PBEsol run on B2PAs in R3m, +2.4% biaxial strain in the (10-10) plane finished: hole effective mass (harmonic mean over directions) = 0.254 mₑ, strain-induced change in total energy = 16.73 meV atom⁻¹, mean in-plane stress (negative in compression) = 8.602 GPa
PBEsol run on La6BiAsO12 in R-3 (remark: doubtful) finished: hole effective mass (harmonic mean over directions) = 4.420 mₑ
LDA run on CaBi2SiO6 in R3, #146 finished: hole effective mass (harmonic mean over directions) = 1.531 mₑ
WC run on BaInCuS3 in Cmcm, #63 (remark: doubtful) finished: hole effective mass (harmonic mean over directions) = 0.732 mₑ
TASK run on CsNaS in P63/mmc, #194 (remark: doubtful) finished: hole effective mass (harmonic mean over directions) = 1.185 mₑ
r2SCAN run on BaIn2O4 in Fd-3m, #227 (remark: doubtful) finished: hole effective mass (harmonic mean over directions) = 4.242 mₑ
LDA run on LiLa2AuO2S2 in P-4m2 finished: hole effective mass (harmonic mean over directions) = 0.567 mₑ
PBEsol run on Be3Zn2S3Se2 in R3m, #160 finished: hole effective mass (harmonic mean over directions) = 0.390 mₑ
TASK run on Sr3SeTe2 in P-3m1, #164 finished: hole effective mass (harmonic mean over directions) = 0.505 mₑ
r2SCAN+D3(BJ) run on InAl4N5 in I-4m2, #119 (remark: doubtful) finished: hole effective mass (harmonic mean over directions) = 0.815 mₑ
r2SCAN+rVV10 run on C12H16CdN2S8 in C2/m, +0.8% biaxial strain in the (010) plane (remark: doubtful) finished: hole effective mass (harmonic mean over directions) = 3.078 mₑ
rev-vdW-DF2 run on RbK2NaI4 in P2/m, #10 finished: hole effective mass (harmonic mean over directions) = 0.906 mₑ
LDA run on InSnTe in R-3m, #166 (remark: doubtful: the gap is so narrow that the bands may be inverted) finished: hole effective mass (harmonic mean over directions) = 0.794 mₑ
LDA run on Rb2PdClF2Br in Amm2 (remark: doubtful) finished: hole effective mass (harmonic mean over directions) = 1.420 mₑ
TASK run on COS in R3m, #160 finished: hole effective mass (harmonic mean over directions) = 5.140 mₑ
r2SCAN run on post-perovskite CaSnO3 (remark: doubtful) finished: hole effective mass (harmonic mean over directions) = 1.368 mₑ
PBEsol run on Mg2SnCdS4 in C2/m, #12 finished: hole effective mass (harmonic mean over directions) = 0.580 mₑ, isotropic shear modulus μ (Hill approximation) = 38.84 GPa, Hill Young's modulus E_H = 99.17 GPa, Hill-averaged Poisson ratio = 0.277, longitudinal wave speed c_L in a polycrystal = 5.405 km/s
r2SCAN run on BaSrZnMoO6 in F-43m, #216 (remark: doubtful) finished: hole effective mass (harmonic mean over directions) = 0.752 mₑ
r2SCAN run on MgHg2Be2S5 in Imm2, #44 finished: hole effective mass (harmonic mean over directions) = 0.523 mₑ
r2SCAN+D3(BJ) run on In6PAs5 in C222, #21 finished: hole effective mass (harmonic mean over directions) = 0.059 mₑ
rev-vdW-DF2 run on AlPGeS in P3m1 finished: hole effective mass (harmonic mean over directions) = 0.390 mₑ, isotropic shear modulus μ (Hill approximation) = 23.05 GPa, Hill Young's modulus E_H = 57.01 GPa, elastic tensor component C11 = 127.2 GPa, elastic tensor component C12 = 28.00 GPa
optB86b-vdW run on GaAlB2N4 in R3m, #160 finished: hole effective mass (harmonic mean over directions) = 0.645 mₑ
r2SCAN+rVV10 run on Cd3Zn2SeSTe3 in Cm, #8 finished: hole effective mass (harmonic mean over directions) = 0.247 mₑ